Task: estimate the r2SCAN result for Ba3Al2HfO8 (P-3m1).
Answer: E$_{form}$ -3.33 eV per atom

Task: estimate the r2SCAN result for La3Y4 (I4/mmm).
Answer: d ln μ/d ln V of the magnetic moment μ 1.21 and K 31.5 GPa

Q: What does r2SCAN+U+rVV10 give for orthorhombic Tl$_3$Ni$_2$F$_7$ (Cmmm)?
A: The calculated smallest direct band-gap energy E$_g$,dir is 3.38 eV and the calculated band-gap energy (incl. SOC) is 3.23 eV.

Task: estimate the SCAN+rVV10 result for D022 niobium trialuminide.
Answer: near-Fermi-level density of states (DOS, window half-width ≈ 0.4 eV) 0.164 states/eV per atom